## Ruddlesden–Popper Li<sub>2</sub>SrNb<sub>2</sub>O<sub>7</sub> (I4/mmm)
r²SCAN results
ΔE(VB1–VB2): 0.00 eV

## C<sub>7</sub>H<sub>12</sub>AlBCl<sub>6</sub>N<sub>2</sub> (P2<sub>1</sub>)
r²SCAN+rVV10 results
ΔE(VB1–VB2): 0.00 eV

## C<sub>20</sub>H<sub>18</sub>I<sub>2</sub>N<sub>2</sub>O<sub>6</sub>Pd (P-1)
r²SCAN+rVV10 results
ΔE(VB1–VB2): 0.20 eV

## CuInZrSe<sub>3</sub> (P2<sub>1</sub>/m)
r²SCAN results
ΔE(VB1–VB2): 0.10 eV